calcium oxide (CaO)
functional: GLLB-SC
effective mass of electrons: 0.63 m₀
observed: CaO (phase not stated): electron mass 0.68 m_e (700 to 800 K, polaron, Hall mobility)

antifluorite Mg2Sn (Fm-3m), on the lattice of Mg2Pb
functional: DFT-LDA
min. optical phonon freq. at Γ (imag. as negative): 183.6 cm⁻¹

Pb3InS3Br (P3m1)
functional: r2SCAN with spin-orbit coupling
fraction of the CBM spin texture along a single axis (r2SCAN): 50 %
valley splitting at the valence band maximum (r2SCAN): 0.000 meV

RbN2 (I4/mmm)
functional: revPBE
mean density of states in a window of roughly ±0.2 eV centred on E_F: 0.664 states/eV per atom
Fermi-surface average of v_F: 3.296 10⁵ m/s

BiNbS2 (P63/mmc), wavelength: 633, thickness: 10
functional: PBEsol, from the optical spectrum
ħω_p (Drude): 5.03 eV

Fr2Se2 (P-62m)
functional: r2SCAN+rVV10
modulus of rigidity: 5 GPa
Young's modulus: 13 GPa

NiCoAl2S4 (I-4)
functional: DFT (r2SCAN)
net magnetic moment μ: 0.4 μ_B/atom

Rb2CuTaS4 (C2)
functional: r2SCAN+rVV10
density: 4.11 g/cm³
formation energy with respect to competing phases: -12 meV/atom
cohesive energy E_c: 4.58 eV atom⁻¹

ordered Ta0.5Nb0.5C (P4/mmm)
functional: PET-MAD-S 1.6 (machine-learned potential)
min. optical phonon freq. at Γ (imag. as negative): 28.82 cm⁻¹

B2 LaMg
functional: DFT (r2SCAN)
density: 4.30 g/cm³
cohesive energy E_c: 2.95 eV atom⁻¹

barium nitride hydride (Ba2NH) (R-3m), +1% equibiaxial strain in (0001), other strain components zero
functional: DFT (PBEsol)
ΔE vs. the undeformed cell: 1.197 meV/atom
mean in-plane stress (negative in compression): 0.967 GPa

sodium chloride (NaCl), at the lattice parameters of NaBr
functional: GW (G0W0 from LDA)
computed direct band gap: 7.487 eV
observed: unstrained NaCl (NaCl structure, Fm-3m): band gap 8.5 eV (approximate value)

ordered AgCd0.5Zn0.5 (Fm-3m)
functional: DFT (r2SCAN)
ΔH_f: 0.0 eV atom⁻¹

CrB-type ScGa
functional: DFT (r2SCAN)
density: 4.78 g/cm³
Fermi-level density of states: 0.66 per eV per atom

ordered ZnSe0.5Te0.5 (P-4m2), +1% strain applied along the [001] axis
functional: PBEsol+D3
computed direct band gap: 0.942 eV
observed: unstrained ZnSe0.5Te0.5 (alloy, F-43m): band gap 2.3 eV

MoPdGe2 (P21)
functional: PET-OMat-S (machine-learned potential)
min. optical phonon freq. at Γ (imag. as negative): 87.63 cm⁻¹

LiTh2N3 (Immm)
functional: hybrid DFT (HSE06)
computed direct gap E_g^dir: 1.08 eV

AuScO2 (R-3m)
functional: a learned potential, at 300 K with vibrations, on a structure that the potential relaxed and DFT didn't
volume at 300 K from a machine-learned potential including vibrational effects: 13.71 Å³ per atom

cesium hexachloroplumbate(IV) (Cs2PbCl6) (Fm-3m)
functional: derived from G0W0 from HSE06
band gap increase from HSE06 to G0W0: 1.40 eV

NaPbP2Se6 (Pc)
functional: DFT (r2SCAN)
density: 4.91 g/cm³
formation energy with respect to competing phases: 54 meV/atom
cohesive energy E_c: 3.01 eV atom⁻¹
Fermi-level density of states: 0.71 per eV per atom

Li4CuSbO5 (C2/m)
functional: DFT (r2SCAN)
high-frequency dielectric constant ε_∞: 3.65
lowest optical phonon frequency ω_opt(Γ): 115 cm⁻¹
maximum zone-center phonon frequency with LO-TO splitting: 790 cm⁻¹
lowest polar phonon frequency: 118 cm⁻¹
static birefringence: 0.84

Mg2H2O3 (P-3m1), sheet, 2 layers
functional: r2SCAN+D3(BJ)
cleaving energy: 0.6 J m-2

AlAsCl6 (P-3)
functional: r2SCAN+rVV10
average volume per atom: 25 Å³ per atom

BeZnSeTe (R3m), +2% strain applied along the [0001] axis
functional: DFT (PBEsol)
a: 3.957 Å
c-axis length: 19.81 Å
density: 5.210 g/cm³
average nearest-neighbor distance ⟨d_NN⟩: 2.337 Å
minimum first-shell coordination distance d_min of Zn: 2.448 Å
longest Zn–neighbour distance in the first coordination sphere: 2.646 Å

β-copper(I) tetraiodomercurate(II) (I-42m)
functional: r2SCAN+D4
minimum splitting between the top two valence bands near the VBM: 0.00 eV
lowest hole effective mass in any crystal direction: 1.01 m₀
m_h* along the heaviest direction: 1.33 m₀
separation ΔE between the top valence band and the next lower band at the hole band edge: 0.00 eV
m*_max (electrons and holes, all directions): 1.33 m₀
heavier of the conduction- and valence-band DOS masses: 2.62 m₀

Hf2NbCN2 (P-3m1)
functional: DFT (PBEsol)
ΔH_f: -1.4 eV atom⁻¹

ScAl3O6 (R3)
functional: DFT (r2SCAN)
net magnetic moment μ: 0.0 μ_B/atom

trinickel boride (Ni3B) (Pnma)
functional: r2SCAN, quasi-harmonic to first order
r²SCAN orientation-averaged coefficient of linear thermal expansion at 300 K: 9.9 10⁻⁶/K
r2SCAN average linear TEC in the range 300–1000 K: 11.3 10⁻⁶/K
thermodynamic Gruneisen parameter γ_th at T = 300 K from the r2SCAN meta-GGA: 1.87
isochoric temperature derivative of pressure at 300 K from r2SCAN: 7.21 MPa/K

V5Mn4Cu (P4/mmm)
functional: DFT (r2SCAN)
density: 6.76 g/cm³
formation energy with respect to competing phases: 70 meV/atom
cohesive energy E_c: 4.13 eV atom⁻¹
Fermi-level density of states: 0.61 per eV per atom

L12 trinickel silicide, -2.4% strain applied along the [110] axis
functional: DFT (r2SCAN)
Fermi-surface average of v_F: 1.785 10⁵ m/s
ΔE vs. the undeformed cell: 6.700 meV/atom
applied uniaxial stress (σ > 0 for tension): -8.944 GPa

LuCuO2 (R-3m), element: Cu
functional: PBEsol, harmonic
PBEsol frequency of the lowest zone-center optical mode (imaginary given as negative): 110 cm⁻¹
highest zone-centre vibrational frequency in PBEsol neglecting LO–TO splitting: 684 cm⁻¹
lowest phonon frequency at cell-doubling q-points (PBEsol, negative if imaginary): 27 cm⁻¹
largest imaginary phonon frequency from PBEsol (shown as negative, 0 if none): 0 cm⁻¹
maximum lattice vibrational frequency at the PBEsol level: 737 cm⁻¹
average phonon frequency (PBEsol): 292 cm⁻¹

CeZrF7 (P21)
functional: r2SCAN+U
density: 3.92 g/cm³
formation energy with respect to competing phases: 28 meV/atom